## V12Ge3Sb (Pmmm)
GGA-PBEsol results
magnetic moment: 0.00 μB per formula unit

## Ga2TaNb3O12 (C2/m)
r²SCAN results
magnetic moment: 0.00 μB per formula unit

## K2Ti2MnO7 (P21212)
r²SCAN results
remark: another spin order may be lower
magnetic moment: 3.0 μB per formula unit

## Li2CoTi3(PO4)6 (R3)
r2SCAN+U results
remark: the magnetic order is undecided
magnetic moment: 5.00 μB per formula unit

## TlRh5S8 (C2/m)
r²SCAN results
magnetic moment: 0.00 μB per formula unit

## Gd3AlO (Pm-3m)
r²SCAN results
magnetic moment: 0.00 μB per formula unit

## Hf4CN2 (C2/m)
r²SCAN results
magnetic moment: 0.00 μB per formula unit

## VPtS4 (P-3m1)
GGA-PBEsol results
remark: another spin order may be lower
magnetic moment: 1.06 μB per formula unit

## Ca24ZrTi3O32 (Pm-3m)
r2SCANh results
magnetic moment: 0.00 μB per formula unit

## FeCoPt4Ni4 (P4mm)
HSE12s results
remark: another spin order may be lower
magnetic moment: 11.9 μB per formula unit

## PtUO4 (C2/m)
r2SCAN+D4 results
magnetic moment: 0.00 μB per formula unit

## Zn2Ti3O8 (C2/m)
r2SCANh results
magnetic moment: 0.00 μB per formula unit

## Ti2H3Se (P-3m1)
r²SCAN results
remark: the magnetic order is undecided
magnetic moment: 0.09 μB per formula unit

## Rb3LiZn2F9 (P-3m1)
r²SCAN results
magnetic moment: 1.00 μB per formula unit

## delta-TiN
r2SCAN-L results
magnetic moment: 0.00 μB per formula unit

## Sc9Sn3N2 (P-3m1)
r²SCAN results
remark: the magnetic order is undecided
magnetic moment: 4.02 μB per formula unit

## AgAsO3 (R-3)
r²SCAN results
magnetic moment: 0.00 μB per formula unit

## Pt3Ni (Pmmm)
EV93 results
magnetic moment: 1.94 μB per formula unit

## UGeTe4 (Cmc2_1)
r2SCAN+rVV10 results
magnetic moment: 0.00 μB per formula unit

## Cs6TlGaSb4 (P-1)
r²SCAN results
magnetic moment: 0.00 μB per formula unit

## Fe3Co2Pt (P4/mmm)
GGA-PBE results
remark: another spin order may be lower
magnetic moment: 11.89 μB per formula unit

## V2SiO7 (P4_2/m)
r2SCAN+U results
magnetic moment: 0.00 μB per formula unit

## BiSc3Te6 (Cm)
r2SCAN+rVV10 results
magnetic moment: 0.00 μB per formula unit

## TlCu3Br8 (Pm)
r2SCAN+U+rVV10 results
magnetic moment: 1.61 μB per formula unit

## LiMgVO4 (Cmcm)
r2SCAN+rVV10 results
magnetic moment: 0.00 μB per formula unit

## MgNi5 (Cmmm)
optPBE-vdW results
magnetic moment: 1.80 μB per formula unit

## inverse spinel NiFe2O4 (Imma)
r2SCAN+rVV10 results
magnetic moment: 2.00 μB per formula unit

## RaOs2O6 (P-31m)
r²SCAN results
remark: the magnetic order is undecided
magnetic moment: 0.00 μB per formula unit

## Li2La2Pr4Ga (I4/mmm)
r²SCAN results
remark: 4f moments left out; the magnetic order is undecided
magnetic moment: 0.58 μB per formula unit

## RbBe2NpCl8 (R-3)
r2SCAN+rVV10 results
magnetic moment: 4.00 μB per formula unit

## ErOs2 (Fd-3m)
PBEsol+U results
remark: other calculations of this phase find no net moment
magnetic moment: 2.94 μB per formula unit

## AgPO3 (I4_1)
GGA-PBE results
magnetic moment: 0.00 μB per formula unit